Computed values

Cu3Al in Pmmm, neutral Cu vacancy (next to 4 Al and 8 Cu), 32-atom cell / AM05 / density of states within about 0.4 eV of the Fermi level: 0.289 states/eV per atom
ReMoS2Te2 in Imm2, No. 44, bismuth dopant on a tellurium site (next to 2 Mo and 1 Re), 12.5% Bi / DFT (PBEsol) (remark: doubtful: the average over energy may be far from the value at the Fermi level itself, and can even change the other way) / density of states within about 0.4 eV of the Fermi level: 0.346 states/eV per atom
half-Heusler PdTiGe / DFT (PBEsol) / long-wavelength refractive index (mean over directions): 4.646 / birefringence (extraordinary less ordinary index): 0.000
GeSiO4 in Cmmm / TASK / theoretical smallest direct gap: 4.763 eV
AlCuSb4O12 in P2/m, No. 10 / PBE+U / largest spin moment on one atom: 0.174 μB
LiNi3O4 in Immm, double counting: following, kelvin: 600 / PBEsol+DMFT at 600 K with no U on the anions, paramagnetic / paramagnet's gap by DMFT: 0.0 eV / paramagnet's largest lasting local moment along one axis by DMFT: 1.6 μB / largest instantaneous local moment along one axis by DMFT: 1.79 μB
PbCu5O6 in Imma / r2SCAN meta-GGA / density: 7.38 g/cm³ / energy above competing phases: 26 meV/atom / cohesive energy: 4.09 eV/atom
Ge13Si in R3m, No. 160 / SevenNet-l3i5 (machine-learned potential) / elastic constant C44: 27.25 GPa / Poisson's ratio (Hill average): 0.304 / Vickers hardness (empirical estimate): 4.347 GPa
Al2CoTc4Ge in P4/mmm, No. 123 / r2SCAN meta-GGA / density: 9.00 g/cm³ / cohesive energy: 5.45 eV/atom / states at Fermi level: 0.257 per eV per atom
MnNaSe2 in Pm, No. 6 / HSE06 hybrid DFT / theoretical least direct gap: 1.06 eV
cubic SrF2 in Fm-3m, No. 225, -2.4% biaxial strain in the (001) plane, other dimensions held / DFT (PBEsol) / mean distance to the nearest neighbour: 2.458 Å / shortest distance from Sr to its first shell of neighbours: 2.458 Å / longest distance from Sr to its first shell of neighbours: 2.458 Å
rhombohedral RbGeI3 in R3m, No. 160 / r2SCAN meta-GGA / electronic permittivity: 7.14